r²SCAN+D3(BJ) predicts that PdAgCu in P3m1 has a cell volume V of 42.90 Å³ and a number of atoms in the cell of 3. r²SCAN+rVV10 gives PbP2O6 in P-1 a unit cell volume (Z = 2) of 263.5 Å³. MACE-MPA-0 (machine-learned potential) predicts that NaMg4PAs2 in P4/mmm has a unit cell volume of 193.9 Å³ and a number of atoms in the cell of 8. DFT-PBEsol predicts that Ru5Pt3Al8 in Pm-3m has a unit cell volume of 214.0 Å³ and a number of atoms in the cell of 16.